{"formula": "Y2FeCrO6", "sg": "P21/c", "xc": "r2SCAN+U", "computed band gap [eV]": 2.33}
{"formula": "CePdTl", "sg": "P-62m", "xc": "r²SCAN", "per-atom electron population of the occupied Ce(5d) states": 2.1, "Ce 5d-band center vs. EF (occupied states) [eV]": -2.23, "per-atom electron population of the occupied Ce(4f) states": 1.2, "Ce 4f-band center vs. EF (occupied states) [eV]": -0.27, "per-atom electron population of the occupied Pd(4d) states": 9.2, "Pd 4d-band center vs. EF (occupied states) [eV]": -3.18}
{"formula": "CaC2-type lutetium dicarbide", "case": "geometry: r2SCAN", "xc": "RPA", "heat of formation [eV per atom]": -0.22, "experimental value": "formation enthalpy = -117 kJ/mol (298 K)"}
{"formula": "Pd4Te", "sg": "Fdd2", "case": "(010) surface plane, 6.6 Å thick film", "xc": "GGA-PBEsol", "surface energy γ [J/m²]": 1.24}
{"formula": "CuIn3P2Te2", "sg": "P-4m2", "case": "n-type carriers", "xc": "HSE06 + SOC", "max. power factor/τ (T = 300 K) [×10¹⁰ W/(m K² s)]": 2.4, "max. power factor/τ (T = 600 K) [×10¹⁰ W/(m K² s)]": 9.4, "max. power factor/τ (T = 900 K) [×10¹⁰ W/(m K² s)]": 22}
{"formula": "anatase titanium(IV) oxide", "sg": "I41/amd", "case": "N(O)–Y(Ti) complex", "xc": "HSE06", "remark": "N_O–Y_Ti(+6) may not be converged; N_O–Y_Ti(+4) has rearranged away from the named sites; N_O–Y_Ti(+4) may not be converged; the host may rearrange around N_O–Y_Ti(+4); the host may rearrange around N_O–Y_Ti(+6)", "E(+6/+4) - E_VBM [eV]": 1.20, "E_CBM - E(+6/+4) [eV]": 2.45}
{"formula": "wurtzite zinc monoxide", "sg": "P63mc", "case": "Li(Zn)–S(O) complex", "xc": "HSE06", "remark": "Li_Zn probably holds its hole too weakly here; the host may rearrange around S_O(+2)", "complex binding energy (> 0 is attractive) for Li(Zn) (q = -1) + S(O) (q = +2) → (Li(Zn)–S(O)) (q = +1) [eV]": 1.76}
{"formula": "YNi4Sb2", "sg": "P42/mnm", "xc": "PBEsol+DMFT", "largest long-lived d-shell local moment in the paramagnetic state [μ_B]": 0.115, "instantaneous d-shell moment (maximum over sites) [μ_B]": 0.982, "quasiparticle mass enhancement": 1.516}
{"formula": "Ca3V2O8", "sg": "R-3m", "case": "electrons", "xc": "r2SCAN + SOC", "max. power factor/τ (T = 300 K) [×10¹⁰ W/(m K² s)]": 15, "max. power factor/τ (T = 600 K) [×10¹⁰ W/(m K² s)]": 20, "max. power factor/τ (T = 900 K) [×10¹⁰ W/(m K² s)]": 21}
{"formula": "Y8SiP3Te4", "sg": "R-3m", "xc": "r2SCAN+rVV10", "ε2^inter(3 eV)": 8.4, "ε2^inter(5 eV)": 9.9}
{"formula": "WMo2O8", "sg": "P-3m1", "xc": "r²SCAN", "density ρ [g/cm3]": 4.86, "signed distance to the hull of all other phases (positive above) [meV atom⁻¹]": 117, "atomisation energy per atom [eV per atom]": 5.88, "density of states at the Fermi level [per eV per atom]": 0.24}
{"formula": "Ba5Nd8Mn4O21", "sg": "I4/m", "xc": "r2SCAN+U", "spacing between the uppermost valence band and the next one of like spin [eV]": 0.00}
{"formula": "Rh2ZnNiBi8", "sg": "I4/mmm", "xc": "GGA-PBEsol", "average volume per atom [Å³/atom]": 24.9}
{"formula": "2H-tungsten(IV) selenide", "sg": "P63/mmc", "case": "Sc(W) center", "xc": "r2SCAN+rVV10 with HSE06 band edges", "remark": "further charges may be stable", "number of unpaired electrons per defect of charge -2": 1}
{"formula": "C6H4O2NBr", "sg": "P-1", "xc": "r2SCAN+rVV10", "heat of formation [eV per atom]": -0.05}
{"formula": "TmNi2SbO6", "sg": "R3", "xc": "r2SCAN+U shifted to the HSE06 gap", "static index of refraction (electronic only)": 1.98, "optical dielectric constant": 3.93, "n at 589 nm": 2.02, "static electronic birefringence": 0.020, "optical anisotropy Δn (589 nm)": 0.021, "V-number": 35}